Calculated properties

Q: What does r²SCAN+U+rVV10 give for Ni2O2·H2O [#2]?
A: The total spin moment is 0.00 μB/formula unit.

Task: estimate the DFT (r2SCAN) result for LiRh3Ga2 [#187].
Answer: total spin moment 0.00 μB/formula unit